{"formula": "Sn3GaAg12", "sg": "P4/mmm", "xc": "DFT (r2SCAN)", "absorptive part ε_2 of the interband dielectric function averaged from 800 to 2500 nm": 29}
{"formula": "tungsten(IV) chloride", "sg": "C2/m", "xc": "rev-vdW-DF2", "formation energy from the elements [eV per atom]": -1.02, "measured": "formation enthalpy -443.5 kJ/mol"}
{"formula": "ZnIn2S4", "sg": "I-42m", "xc": "DFT (r2SCAN)", "calculated E_g [eV]": 1.95, "measured": "ZnIn2S4 (phase not stated): band gap 2.99 eV (single crystal, 91 K)"}
{"formula": "La4PtAl12", "sg": "Im-3m", "xc": "DFT (r2SCAN)", "density of states at the Fermi energy [per eV per atom]": 0.22}
{"formula": "CaCuN", "sg": "P42/mmc", "xc": "HSE06 + spin-orbit coupling", "carrier concentration n = p in the undoped material at 900 K [cm⁻³]": 8.2e+16}
{"formula": "L12 Rh3Ta (111)", "case": "17.8-Å-thick slab", "xc": "DFT (r2SCAN)", "mean nearest-neighbour (NN) spacing [Å]": 2.661, "distance between the top and bottom atomic planes of the slab [Å]": 15.54, "minimum distance between any two atoms [Å]": 2.608}
{"formula": "monoclinic zinc molybdenum oxide", "xc": "the study of doping limits (r2SCAN, against HSE06's band edges)", "n-type doping limit (E_CBM − E_F) [eV]": -0.15, "Fermi-level limit for hole doping, measured upward from the top of the valence band [eV]": 1.73}
{"formula": "CuSbAs2", "sg": "I-42d", "xc": "hybrid DFT (HSE06)", "calculated E_g [eV]": 0.00}
{"formula": "Zr5ScN4", "sg": "C2/m", "xc": "DFT (r2SCAN)", "ε′(633 nm)": 0.62, "imaginary part of the dielectric function at 633 nm": 17}
{"formula": "Mg2SiO4", "sg": "Fd-3m", "xc": "DFT (r2SCAN)", "effective mass of electrons [m₀]": 0.41}
{"formula": "D03 AlCu3", "case": "-1.5% [111] uniaxial strain", "xc": "PET-OMat-S (machine-learned potential)", "lowest optical-branch frequency at the BZ center (negative for an imaginary mode) [cm^-1]": 154.6}
{"formula": "epsilon-titanium(II) hydride", "sg": "I4/mmm", "xc": "DFT (r2SCAN)", "(ρλ)_max (worst transport axis) [×10⁻¹⁶ Ω m²]": 16.2}